Calculated properties

Calculations on p-type transport in Ca3BiSb (space group Pmmn) with r2SCAN+SOC (remark: The undoped crystal's own electrons and holes change the coefficient by 10 μV/K or more up to 10¹⁸ per cm³ at 600 K and up to 10¹⁹ at 900 K, and the second set's often at heavier doping and lower temperature too. Those values hang on the gap, and on giving electrons and holes the same relaxation time. r2SCAN usually makes a gap too narrow) yield a 300 K Seebeck coefficient when doped to 1e+18 carriers per cubic centimeter of 388 μV/K, a 300 K Seebeck coefficient when doped to 1e+19 carriers per cubic centimeter of 202 μV/K, a 300 K Seebeck coefficient when doped to 1e+20 carriers per cubic centimeter of 73 μV/K and a 300 K Seebeck coefficient when doped to 1e+21 carriers per cubic centimeter of 13 μV/K.